Crystal  Space group  Functional  Result
TaNb5  #65  HSE06  unit cell volume 214.8 Å³; number of formula units Z 2; volume per atom 17.90 Å³
PbGeSi6  #8  r2SCAN  conventional cell volume 359.7 Å³; number of atoms in the cell 16
LaAgOTe  #129  r2SCAN  unit cell volume (8 atoms) 179.2 Å³
CaAlNbO5  #15  r2SCAN+rVV10  unit cell volume (32 atoms) 398.1 Å³